Calculated properties

[r2SCAN] PdSrRaF6 in Aea2, orthorhombic: palladium 4d occupation number per atom = 8.4, barycentre of the filled part of the Pd 4d band referenced to the valence band edge Ev = -1.16 eV, fluorine 2p occupation number per atom = 5.7, barycentre of the filled part of the F 2p band referenced to the valence band edge Ev = -3.75 eV